Calculated properties

With HSE12s+SOC, we obtain for Pt4AgPdPb2 (space group I4/mmm) a computed energy gap of 0.00 eV.